First-principles data

We ran DFT (r2SCAN) on IrNiCoTa (Pmmm) and found that its elastic constant (C11) is 394 GPa, its elastic constant (C12) is 188 GPa, its elastic constant (C13) is 237 GPa, its elastic constant (C22) is 387 GPa, its elastic constant (C23) is 174 GPa and its elastic constant (C33) is 441 GPa.
We ran r2SCAN+rVV10 on C11H12N2O (P21) and found that its elastic constant (C46) is -0.1 GPa.